According to r2SCAN+U, Bi1 Mn1 O5 P1 (space group P-1) has a unit cell volume of 210.6 Å³ and a number of formula units Z of 2.

According to SevenNet-l3i5 (machine-learned potential), Al1 Co1 Nb1 (space group P-62m) (remark: doubtful: it relaxed to a cell whose proportions differ from the given one's by over 8%) has a unit cell volume of 129.5 Å³, a number of formula units Z of 3 and a volume per atom of 14.39 Å³.

According to r2SCAN+D3(BJ), Al3 As6 In4 P1 (space group R3m) has a unit-cell volume (hexagonal axes) of 1060 Å³ and a number of formula units Z of 3.

At the r2SCAN+rVV10 level, Cs2NiSe4 (space group C2/m) shows a unit cell volume of 446.6 Å³ and a number of atoms in the cell of 14.

According to PBEsol, Co1 Fe2 Ni2 (space group R-3m) has a cell volume V (hexagonal axes) of 160.1 Å³ and a number of formula units Z of 3.

At the LAK level, B2 YAu shows a unit cell volume (Z = 1) of 48.18 Å³.

According to PBEsol, SnCN2 (space group P63/mmc) has a volume of the conventional unit cell of 128.7 Å³ and a number of formula units Z of 2.

According to r2SCAN, LiLa3SnTe3 (space group P21/m) has a cell volume V of 543.8 Å³, a number of formula units Z of 2 and a volume per atom of 33.99 Å³.

According to PBEsol, Ba1 F6 Rb2 Zn1 (space group P4/mmm) has a unit cell volume (Z = 1) of 204.2 Å³ and a volume per atom of 20.42 Å³.

According to rVV10, As1 Sb1 Se1 Te2 (space group C2/m) has a conventional cell volume of 601.5 Å³ and a number of formula units Z of 4.

According to r2SCAN, BaMg (space group Pm-3m) has a cell volume V of 83.53 Å³, a number of atoms in the cell of 2 and a volume per atom of 41.77 Å³.

According to PBEsol, Ge2 Mg2 Se3 Te1 (space group Cm) has a unit-cell volume of 355.4 Å³ and a number of formula units Z of 2.